Simulation summary

We ran DFT (r2SCAN) on TlPt3O4 (space group Fm-3m) and found that its Pugh's ratio B/G is 3.76, its longitudinal acoustic velocity is 4.41 km/s, its shear-wave speed c_s is 1.96 km/s, its average speed of sound is 2.21 km/s, its Debye temperature T_D is 271 K and its minimal lattice thermal conductivity (k_min) is 0.79 W/m-K. When Ca₂Au₆Sb (space group No. 164) is calculated with DFT (r2SCAN) (remark: metallic, and in good metals electrons carry most of the heat), the Pugh's ratio B/G is 5.55, the longitudinal acoustic velocity is 3.01 km/s, the shear-wave speed c_s is 1.15 km/s, the average speed of sound is 1.30 km/s, the Debye temperature T_D is 139 K and the minimal lattice thermal conductivity (k_min) is 0.38 W/m-K. We ran DFT (r2SCAN) on CeCoAl (space group No. 12) (remark: metallic, and in good metals electrons carry most of the heat) and found that its Pugh's ratio B/G is 1.86, its longitudinal acoustic velocity is 4.70 km/s, its shear-wave speed c_s is 2.63 km/s, its average speed of sound is 2.93 km/s, its Debye temperature T_D is 330 K and its minimal lattice thermal conductivity (k_min) is 0.79 W/m-K. When BaMgAuZn₂ (space group No. 44) is calculated with DFT (r2SCAN) (remark: metallic, and in good metals electrons carry most of the heat), the Pugh's ratio B/G is 3.42, the longitudinal acoustic velocity is 3.11 km/s, the shear-wave speed c_s is 1.42 km/s, the average speed of sound is 1.61 km/s, the Debye temperature T_D is 167 K and the minimal lattice thermal conductivity (k_min) is 0.40 W/m-K.